DFT results

Co₃Pt [I4/mmm] by DFT (PBEsol) → near-Fermi-level density of states (DOS, window half-width ≈ 0.2 eV) 1.139 states/eV per atom, spin polarization P close to the Fermi level -69.34 %, maximum atom-resolved spin moment 1.742 μB, orbital magnetic moment of the most magnetic element 0.070 μB
Ga₅N₄Sb [I-4m2] by TPSS (remark: doubtful) → near-Fermi-level density of states (DOS, window half-width ≈ 0.2 eV) 0.206 states/eV per atom